Calculations on monoclinic Sr3USc2As6 (C2/m) with r²SCAN+rVV10 yield an energy above the convex hull of 53 meV atom⁻¹, a cohesive energy Ec of 4.57 eV atom⁻¹, a calculated density of 5.63 g/cm^3 and a formation energy E_f calculated with spin–orbit coupling (SOC) of -1.374 eV atom⁻¹.
With r²SCAN with HSE06 band edges, we obtain for a Ba-on-Sr antisite defect (Ba_Sr) in tetragonal ordered Ba0.5Sr0.5CuSeF (P4mm) (in the growth environment that most promotes this defect) a formation energy with the Fermi level at midgap of 0.19 eV.
Calculations on tetragonal ordered Rb0.5K1.5S (P-4m2) with HSE yield a calculated density of 2.083 g/cm^3, a nearest-neighbor distance averaged over all atoms of 3.248 Å, a unit cell dimension a of 5.319 Å, a c-axis length of 7.521 Å and a mean Rb-site bond distance (CN = 4) of 3.286 Å.
With r²SCAN shifted to the HSE06 gap, we obtain for rhombohedral K6Be4O(CO3)6 (R-3) a refractive index perpendicular to the c axis at 589 nm of 1.51 and a n (E ∥ c, λ = 589 nm) of 1.50.